Computed values

* IrPd5Al6 (space group Immm, orthorhombic): r2SCAN interband contribution to ε2 at 3 eV 7.0, interband contribution to ε2 at 5 eV 5.3
* hexagonal ZrB2(0001) on rhombohedral NaBiO3(0001): r²SCAN+rVV10 shortest distance across the interface 2.24 Å, interface dipole barrier 1.20 eV
* Zr5Te (space group C2/m, monoclinic): r2SCAN C_abs/V of a small sphere in water (400–700 nm) 15 μm²/μm³, C_abs/V of a small sphere in water (700–1350 nm) 4.4 μm²/μm³
* Ca2MnSe3 (space group Cmcm, orthorhombic): r²SCAN+rVV10 shortest Mn–Se distance 2.48 Å, shortest Ca–Se distance 2.92 Å
* half-Heusler TiPtGe: LDA calculated bandgap energy 0.88 eV
* ZrPt3 (space group R-3m, rhombohedral): r2SCAN formation energy -1.11 eV atom⁻¹ [observed: ZrPt3 (P63/mmc): formation enthalpy -552 kJ/mol, or -1.43 eV/atom (298 K)]
* TiVSb (space group I4/mmm, tetragonal): r2SCAN V quadrupolar coupling magnitude 4.35 MHz, maximum vanadium nuclear quadrupole resonance (NQR) frequency 0.931 MHz, principal component of the electric field gradient at the antimony site -1.56 ×10²¹ V/m², asymmetry parameter of the electric field gradient at Sb 0.00, Sb quadrupolar coupling magnitude 20.5 MHz, maximum antimony nuclear quadrupole resonance (NQR) frequency 6.16 MHz
* V3Au2 (space group I4/mmm, tetragonal), isolated Mn solute atom: r2SCAN (remark: it replaces Au; with a chemical potential of -0.21 eV for the replaced atom) enthalpy of solution from the pure element 0.02 eV
* ScNi3Al9 (space group R32, rhombohedral): r2SCAN principal component of the electric field gradient at the scandium site 0.38 ×10²¹ V/m², asymmetry parameter of the electric field gradient at Sc 0.00, Sc quadrupolar coupling magnitude 2.01 MHz, maximum scandium nuclear quadrupole resonance (NQR) frequency 0.430 MHz, principal component of the electric field gradient at the nickel site 0.97 ×10²¹ V/m², asymmetry parameter of the electric field gradient at Ni 0.79
* CaRh3B2 (space group P6/mmm, hexagonal), at 300 K: r2SCAN size of cubic forces relative to harmonic forces in per cent for classical thermal motion 15, percent of heat-carrying phonon scattering due to four-phonon processes 12, coherence contribution to lattice thermal conductivity in percent 1
* RbSrBeCl5 (space group C2/c, monoclinic): r²SCAN+rVV10 formation energy -2.28 eV atom⁻¹
* Ba2Ag3Ga4Sn (space group P-4m2, tetragonal): r2SCAN C_abs/V of a small sphere in water (400–700 nm) 19 μm²/μm³, C_abs/V of a small sphere in water (700–1350 nm) 6.5 μm²/μm³
* Cu4Al (space group P2_13, cubic): HSE06 + SOC thermoelectric power of the undoped crystal at 300 K 1 uV/K, thermoelectric power of the undoped crystal at 600 K 3 uV/K, thermoelectric power of the undoped crystal at 900 K 3 uV/K
* RuCo5 (space group Cmmm, orthorhombic): r2SCAN formation energy 0.06 eV atom⁻¹
* Ni4PtCu (space group Cmmm, orthorhombic): r2SCAN Fermi-level DOS projected onto Ni 3d orbitals (per eV per Ni atom) 1.48, Fermi-level DOS projected onto Pt 5d orbitals (per eV per Pt atom) 0.66, Fermi-level DOS projected onto Cu 3d orbitals (per eV per Cu atom) 0.42
* orthorhombic CsPbBr3: r²SCAN+rVV10 (remark: without LO-TO splitting) maximum zone-center phonon frequency (no LO-TO splitting) 157 1/cm
* Na2UNp2Se6 (space group C2/m): r²SCAN+rVV10 magnetisation μ0M 0.37 T
* InSn2GeTe4 (space group P2/m, monoclinic): r²SCAN+rVV10 barycentre of the filled part of the Te 5p band referenced to the Fermi energy -3.18 eV
* tetragonal CsN3: r²SCAN shifted to the HSE06 gap photon energy hν at the 1 per micron onset of direct absorption 5.71 eV, calculated blueshift of the absorption onset from the bandgap 0.22 eV, photon energy hν at the 10 per micron onset of direct absorption 5.80 eV, direct-transition absorption coefficient α(589 nm) 0.00 per μm, ideal solar cell efficiency η (thickness L = 0.5 μm, direct absorption) 0.0 %
* Ba2MgGe2O7 (space group P-421m): r2SCAN high-frequency dielectric constant ε∞ 2.99, ionic contribution to the dielectric constant 5.49, n 1.73, double refraction 0.039, below-bandgap Fresnel reflectance 0.071, electronic part of the polarisability (αel) 18.6 Å³ per formula unit
* K2B2Se3O10 (space group Pnma, orthorhombic): r²SCAN + SOC energy separation of the spin-split valence bands 0.00 meV, VB spin-splitting coefficient α 0.00 eV Å, spin splitting of the conduction band 0.00 meV, CB spin-splitting coefficient α 0.00 eV Å
* Ni8GeSi7 (space group P-1): r²SCAN+rVV10 adhesion energy per unit area on Al(111) calculated with r2SCAN+rVV10 2.88 J m-2, excess energy per unit area of the interface with aluminum (111) at the r²SCAN+rVV10 level 0.35 J m-2, r2SCAN+rVV10 wetting ratio with Al(111) 1.313
* 2H-WS2 (space group P63/mmc), at 300 K: r²SCAN+rVV10 size of cubic forces relative to harmonic forces in per cent for classical thermal motion 12, percent of heat-carrying phonon scattering due to four-phonon processes 5, coherence contribution to lattice thermal conductivity in percent 0.00
* RbKPb2As2 (space group P3m1), neutral Li interstitial, 24-atom cell: HSE06 calculated largest gap near EF 0.551 eV, calculated energy gap between occupied and unoccupied states 0.000 eV